- Ta$_4$N$_5$ in No. 87: PET-MAD-S 1.6 (machine-learned potential) unit cell volume 202.2 Å³, number of formula units Z 2
- CdZn$_5$S$_6$ in No. 156: r²SCAN unit cell volume (Z = 1) 245.7 Å³
- Ba$_2$CaMg$_{16}$ in No. 160: r²SCAN unit cell volume (hexagonal axes, 57 atoms) 1568 Å³
- InGa$_4$AlN$_3$As$_3$ in No. 143: PET-OMAD-S (machine-learned potential) unit cell volume (Z = 1) 205.5 Å³